Mg4Te3Se (P-4m2) by G0W0 with the Wannier-Mott model (from r²SCAN) (remark: with the binding by the Wannier-Mott model) → computed optical gap by G0W0 and the Bethe-Salpeter equation 3.84 eV, energy of the lowest direct exciton by G0W0 and the Bethe-Salpeter equation 3.84 eV